DFT results

## ZnNi2SeO6 (space group R-3)
r2SCAN+U results
lowest energy among non-FM spin configurations, referenced to FM: -3 meV per magnetic atom

## YMnSiO5 (space group C2/c)
r2SCAN results
lowest energy among non-FM spin configurations, referenced to FM: -9 meV per magnetic atom